{"compound": "MnN3Ti3", "space_group": "P4/nmm", "method": "a learned potential, on a structure that the potential relaxed and DFT didn't", "volume of the MLFF-optimized structure without DFT optimization [Å³ per atom]": 9.80, "MLIP formation energy (MLIP-relaxed structure, no DFT relaxation) [eV atom⁻¹]": -1.501, "machine-learned force field energy above the hull of competing phases (MLFF-optimised geometry, not optimised by DFT) [meV per atom]": 38}